Calculated properties

We ran r2SCAN on ordered Al0.75Ga0.25P [P-43m, #215] (remark: doubtful: it includes the strain energy of another functional's geometry) and found that its enthalpy of mixing ΔH_mix from the F-43m end members GaP and AlP is 1.843 meV per atom.